Simulation summary

- junction between LaGaO₃ and LaAlₓY₁₋ₓO₃ (x = 0.75), coherently strained to (001)-oriented SrTiO₃: a dielectric-dependent hybrid+SOC valence-band offset (LaGaO₃ minus LaAl₀.₇₅Y₀.₂₅O₃) -0.0730 eV, calculated band gap Eg of LaGaO₃ 5.78 eV, calculated band gap Eg of LaAl₀.₇₅Y₀.₂₅O₃ 6.40 eV
- junction between GaN and In₀.₁₈₇₅Al₀.₃₇₅Ga₀.₄₃₇₅N, coherently strained to (0001)-oriented GaN: HSE06+SOC (remark: this method failed a lab check: barrier for holes) valence-band offset (GaN minus In₀.₁₈₇₅Al₀.₃₇₅Ga₀.₄₃₇₅N) 0.0546 eV